{"compound": "K3Ca3IO8", "space_group": "R-3m", "method": "r2SCAN + spin-orbit coupling", "SOC-induced valence-band spin splitting [meV]": 0.00, "valence-band linear Rashba/Dresselhaus spin-splitting coefficient [eV Å]": 0.00, "conduction-band spin splitting [meV]": 0.00, "coefficient α of the linear-in-k spin splitting in the conduction band [eV Å]": 0.00}
{"compound": "TlBa2BiO6", "space_group": "C2/m", "method": "r2SCAN + spin-orbit coupling", "SOC-induced valence-band spin splitting [meV]": 0.00, "valence-band linear Rashba/Dresselhaus spin-splitting coefficient [eV Å]": 0.00, "conduction-band spin splitting [meV]": 0.00, "coefficient α of the linear-in-k spin splitting in the conduction band [eV Å]": 0.00}
{"compound": "Zr2Ir2SbAs", "space_group": "Pm", "method": "r2SCAN + spin-orbit coupling", "SOC-induced valence-band spin splitting [meV]": 0.00, "valence-band linear Rashba/Dresselhaus spin-splitting coefficient [eV Å]": 0.08, "conduction-band spin splitting [meV]": 0.00, "coefficient α of the linear-in-k spin splitting in the conduction band [eV Å]": 0.09}
{"compound": "CdCN3H6Br3", "space_group": "C2/c", "method": "r2SCAN + spin-orbit coupling", "SOC-induced valence-band spin splitting [meV]": 0.00, "valence-band linear Rashba/Dresselhaus spin-splitting coefficient [eV Å]": 0.00, "conduction-band spin splitting [meV]": 0.00, "coefficient α of the linear-in-k spin splitting in the conduction band [eV Å]": 0.00}
{"compound": "K2Ca(CO3)2", "space_group": "R-3m", "method": "r2SCAN + spin-orbit coupling", "SOC-induced valence-band spin splitting [meV]": 0.00, "valence-band linear Rashba/Dresselhaus spin-splitting coefficient [eV Å]": 0.00, "conduction-band spin splitting [meV]": 0.00, "coefficient α of the linear-in-k spin splitting in the conduction band [eV Å]": 0.00}
{"compound": "Ba4Se3S", "space_group": "Cmmm", "method": "r2SCAN + spin-orbit coupling", "SOC-induced valence-band spin splitting [meV]": 0.00, "valence-band linear Rashba/Dresselhaus spin-splitting coefficient [eV Å]": 0.00, "conduction-band spin splitting [meV]": 0.00, "coefficient α of the linear-in-k spin splitting in the conduction band [eV Å]": 0.00}
{"compound": "TlLaS2", "space_group": "R-3m", "method": "r2SCAN + spin-orbit coupling", "SOC-induced valence-band spin splitting [meV]": 0.00, "valence-band linear Rashba/Dresselhaus spin-splitting coefficient [eV Å]": 0.00, "conduction-band spin splitting [meV]": 0.00, "coefficient α of the linear-in-k spin splitting in the conduction band [eV Å]": 0.00}
{"compound": "TeO3", "space_group": "P6322", "method": "r2SCAN + spin-orbit coupling", "SOC-induced valence-band spin splitting [meV]": 8, "valence-band linear Rashba/Dresselhaus spin-splitting coefficient [eV Å]": 0.13, "conduction-band spin splitting [meV]": 0.00}
{"compound": "Ba6W2ON6", "space_group": "R-3", "method": "r2SCAN + spin-orbit coupling", "SOC-induced valence-band spin splitting [meV]": 0.00, "valence-band linear Rashba/Dresselhaus spin-splitting coefficient [eV Å]": 0.00, "conduction-band spin splitting [meV]": 0.00, "coefficient α of the linear-in-k spin splitting in the conduction band [eV Å]": 0.00}
{"compound": "Pb4I3Br5", "space_group": "P3m1", "method": "r2SCAN + spin-orbit coupling", "SOC-induced valence-band spin splitting [meV]": 45, "valence-band linear Rashba/Dresselhaus spin-splitting coefficient [eV Å]": 0.42, "conduction-band spin splitting [meV]": 0.00}
{"compound": "RbBe2PH2", "space_group": "Cmcm", "method": "r2SCAN + spin-orbit coupling", "SOC-induced valence-band spin splitting [meV]": 0.00, "valence-band linear Rashba/Dresselhaus spin-splitting coefficient [eV Å]": 0.00, "conduction-band spin splitting [meV]": 0.00, "coefficient α of the linear-in-k spin splitting in the conduction band [eV Å]": 0.00}
{"compound": "NaLaPo2", "space_group": "R-3m", "method": "r2SCAN + spin-orbit coupling", "SOC-induced valence-band spin splitting [meV]": 0.00, "valence-band linear Rashba/Dresselhaus spin-splitting coefficient [eV Å]": 0.00, "conduction-band spin splitting [meV]": 0.00, "coefficient α of the linear-in-k spin splitting in the conduction band [eV Å]": 0.00}
{"compound": "MgICl", "space_group": "P21/m", "method": "r2SCAN + spin-orbit coupling", "SOC-induced valence-band spin splitting [meV]": 0.00, "valence-band linear Rashba/Dresselhaus spin-splitting coefficient [eV Å]": 0.00, "conduction-band spin splitting [meV]": 0.00, "coefficient α of the linear-in-k spin splitting in the conduction band [eV Å]": 0.00}
{"compound": "Ba2SiSe4", "space_group": "P21/c", "method": "r2SCAN + spin-orbit coupling", "SOC-induced valence-band spin splitting [meV]": 0.00, "valence-band linear Rashba/Dresselhaus spin-splitting coefficient [eV Å]": 0.00, "conduction-band spin splitting [meV]": 0.00, "coefficient α of the linear-in-k spin splitting in the conduction band [eV Å]": 0.00}
{"compound": "AgF3", "space_group": "P6122", "method": "r2SCAN + spin-orbit coupling", "SOC-induced valence-band spin splitting [meV]": 7, "valence-band linear Rashba/Dresselhaus spin-splitting coefficient [eV Å]": 0.20, "conduction-band spin splitting [meV]": 0.00, "coefficient α of the linear-in-k spin splitting in the conduction band [eV Å]": 0.09}
{"compound": "NaVMoO6", "space_group": "Cm", "method": "r2SCAN + spin-orbit coupling", "SOC-induced valence-band spin splitting [meV]": 0.00, "conduction-band spin splitting [meV]": 65}